Computed values

crystal & symmetry & theory & total magnetic moment per formula unit [μB] \\
\hline
CaMo3P & P-3m1 & r2SCAN meta-GGA & 0.00 \\